Compound & Symmetry & Method & Remark & Result \\
\hline
monoclinic Rb$_3$Ta$_2$AsS$_{11}$ & Cc & AM05 & - & unit cell volume (68 atoms) 1882 Å³ \\
monoclinic K$_3$Na$_2$Sr$_3$Nb$_4$Mo$_4$O$_{24}$ & C2 & r2SCAN meta-GGA & - & unit cell volume 998.4 Å³; number of atoms in the cell 80; volume per atom 12.48 Å³ \\
orthorhombic Au$_2$AlGaS$_4$ & I222 & BEEF-vdW & doubtful: it relaxed to a cell whose proportions differ from the given one's by over 8% & unit cell volume 397.4 Å³; number of formula units Z 2 \\
Co4HfAl3 & Im-3m & DFT-LDA & doubtful & unit cell volume (Z = 2) 190.6 Å³ \\